DFT results

- Sb4SeTe5 in Imm2, No. 44: LDA density of states within about 0.2 eV of the Fermi level 0.654 states/eV per atom
- CaRhP in P42/mmc, No. 131: r2SCAN density of states within about 0.2 eV of the Fermi level 0.556 states/eV per atom
- Ge5Si2C in P3m1, No. 156, under uniaxial strain of -0.75% in the [11-20] direction: WC density of states within about 0.2 eV of the Fermi level 0.088 states/eV per atom
- Zn3SeC3 in P-6m2, No. 187: r2SCAN density of states within about 0.2 eV of the Fermi level 0.253 states/eV per atom
- Sc3Te2Se in P-3m1, -4.5% uniaxial strain along [0001], other dimensions held: sX-LDA density of states within about 0.2 eV of the Fermi level 0.524 states/eV per atom
- ZrSi3CGe3 in P3m1, No. 156: SCAN+rVV10 density of states within about 0.2 eV of the Fermi level 0.057 states/eV per atom
- famatinite-type Cu3SbSe4: HSE06 density of states within about 0.2 eV of the Fermi level 0.059 states/eV per atom
- V4AuCuC2 in P-6m2, No. 187: r2SCAN density of states within about 0.2 eV of the Fermi level 0.679 states/eV per atom